DFT results

[r²SCAN with HSE06 band edges] ZnO(000-1) contacted by ZrNi2Ga (remark: this method failed its lab check): electron barrier = -0.12 eV, hole barrier = 2.62 eV
[r2SCAN] Sr2HfRuO6 [Fm-3m]: absorption of a small sphere in water (400 to 700 nm) = 1.2 μm²/μm³, absorption of a small sphere in water (700 to 1350 nm) = 4.1 μm²/μm³